Crystal  Space group  Functional  Remark  Result
CaNiO3  Cmcm  r²SCAN  -  density 4.90 g/cm^3; energy relative to competing phases 86 meV atom⁻¹; cohesion energy 4.89 eV/atom
a-As0.11Sb0.5Se0.39  -  r2SCAN+rVV10  a learned potential made the glass  density 5.52 g/cm^3
BaAg4O3  Ibam  r²SCAN  -  density 7.04 g/cm^3; energy relative to competing phases 31 meV atom⁻¹; cohesion energy 3.60 eV/atom
In3AlP3As  Pmm2  r²SCAN  -  density 4.491 g/cm^3; mean NN distance 2.504 Å; cell parameter a 4.121 Å; cell parameter along the b axis 4.135 Å; cell parameter along the c axis 11.70 Å; mean In-site bond distance (CN = 4) 2.561 Å